PBEsol, with the gap widened to HSE06's predicts that SnSe<sub>2</sub> (tin(IV) selenide) in R-3m has an electronic permittivity with the gap widened to HSE06's of 8.5 and a static permittivity with the gap widened to HSE06's of 15.9.
PBEsol, with the gap widened to HSE06's gives defect chalcopyrite mercury thiogallate an electronic permittivity with the gap widened to HSE06's of 5.8 and a static permittivity with the gap widened to HSE06's of 10.9.